Calculated properties

LiGe₂P₃ (Cc) was studied in HSE06 hybrid DFT, where its calculated band gap equals 1.22 eV.